According to Meep, on r2SCAN with the gap of HSE06, γ-Ge3N4 [Fd-3m] has an efficiency of a flat lens's zone at 532 nm of 57.3 %.